## Ir(111) on SnO2(100) (rutile structure)
r2SCAN+rVV10 with HSE06 band edges results
electron barrier: 0.45 eV

## P63/mmc Mg(10-10)/P63mc GaN(10-10) interface
r2SCAN+rVV10 with HSE06 band edges results
remark: this method failed a lab check: a barrier's change between two metals on one substrate
electron barrier: 1.47 eV
hole barrier: 1.73 eV
measured: Mg on GaN: Schottky barrier for electrons = 0.77 eV (ion sputtered and annealed surface, XPS), Schottky barrier for holes = 1.92 eV (p-type, ion sputtered and annealed, XPS)

## Pm-3n Nb3Sn(110)/Ia-3 Dy2O3(110) interface
r2SCAN+rVV10 with HSE06 band edges results
remark: this method failed a lab check: a barrier's change between two metals on one substrate; 4f levels left out
electron barrier: 1.31 eV
hole barrier: 4.18 eV

## AlGaN2(10-10) covered by Nb3Sn
r2SCAN with HSE06 band edges results
remark: this method failed its lab check
electron barrier: 1.81 eV
hole barrier: 2.37 eV